Ca2V2O7(O2) in C2/c, (11-1) surface, ending in Ca over 2 O by r2SCAN meta-GGA -> Δz of surface Ca (positive away from the slab center) -0.33 angstrom
Y4Ba3Te8 in C2/m, No. 12 by HSE06 hybrid DFT -> calculated fundamental gap including spin–orbit effects 0.00 eV
glassy Ga13Ge7Sb50S30 by r2SCAN+rVV10 (remark: a learned potential made the glass; the alloy has partly unmixed; this method failed its lab check; its conductivities tend to be low) -> κ_AF at 600 K 0.178 W m-1 K-1
Co2LaBC in Cmcm, No. 63 by r2SCAN meta-GGA -> DOS at E_F 0.60 per eV per atom
ZrAuRbTe3 in P21/m, No. 11 by r2SCAN+rVV10 -> Rb 4p orbital occupancy per atom 6.0, Rb 4p-band center vs. VBM (occupied states) -11.92 eV, Au 5d orbital occupancy per atom 9.7, Au 5d-band center vs. VBM (occupied states) -4.67 eV, Zr 4d orbital occupancy per atom 2.8, Zr 4d-band center vs. VBM (occupied states) -3.01 eV
ordered Ge0.4Si0.6 in Imma, No. 74 by PET-OMAD-S (machine-learned potential) -> θ_D^el 427.4 K
GaGeSb in P-3m1, No. 164 by r2SCAN+rVV10 -> shortest Ga–Ga distance 2.44 angstrom, shortest Ge–Ge distance 2.54 angstrom, minimum gallium–antimony bond distance d_min 2.62 angstrom
Al2Zn5S8 in I-4m2, No. 119 by r2SCAN+rVV10 -> incompressibility 68 GPa
NiMnO3H in Cmc21, No. 36 by r2SCAN+U and HSE06 -> optical permittivity ε_opt 4.39, lattice contribution to the permittivity ε_latt 4.60, refractive index 2.09, Δn 0.271, optical reflectivity at photon energies below E_g 0.125, electronic part of the polarisability (α_el) 7.01 Å³ per formula unit
Li2CsCl3 in Pbcn, No. 60, conduction electrons by HSE06 with spin–orbit coupling -> S (300 K, doping 1e+18 cm⁻³) -380 uV/K, S (300 K, doping 1e+19 cm⁻³) -192 uV/K, S (300 K, doping 1e+20 cm⁻³) -57 uV/K
NbCs3F6 in P-1, No. 2 by r2SCAN meta-GGA -> site-resolved magnetic moment (Nb) 0.99 Bohr magnetons
Cu2KRb3Sb2 in Pm, No. 6 by r2SCAN+rVV10 -> electron effective mass for density of states calculations 0.52 m_0, effective density of states at the conduction band edge at 300 K 9.4e+18 cm^-3, E_CB2 − E_CB1 0.24 eV, hole eff. mass 3.1 m_0, density of states effective mass of holes 4.1 m_0, effective density of states in the valence band at 300 K 2e+20 cm^-3